DFT results

G₀W₀@HSE06 with spin-orbit coupling gives Na3AgCd2Bi2O in Immm, orthorhombic (start: HSE06) a G₀W₀ margin of the topological class of 0.95 eV, an E_inv (G0W0, negative for inverted bands) of -0.97 eV and a persistent inversion energy in the single-shot GW approximation of -0.95 eV.

G₀W₀@HSE06 with spin-orbit coupling gives Pb4NiS4 in P-43m, cubic (start: HSE06) a G₀W₀ margin of the topological class of 0.55 eV and an E_inv (G0W0, negative for inverted bands) of 0.55 eV.